Computed values

| formula | space group | theory | result |
|---|---|---|---|
| Sr₂PdS₃ | Immm | r²SCAN | unit cell volume (12 atoms) 288.5 Å³ |
| NaSrHfBiO₆ | F4̄3m | MS0 | conventional cell volume (40 atoms) 558.1 Å³ |